Simulation summary

Ba₂FeScAsO₃ in P4/nmm, tetragonal by DFT-r2SCAN -> bulk over shear modulus 1.75, longitudinal sound speed 5.09 km/s, transverse sound speed 2.90 km/s, mean sound speed 3.23 km/s, Debye temperature 366 K, minimum lattice thermal conductivity 0.88 W/(m K)
K2MoF5 in P4/mmm by PET-OMat-S (machine-learned potential) (remark: not the ground state) -> lowest optical phonon at the zone centre (negative if imaginary) -69.42 cm⁻¹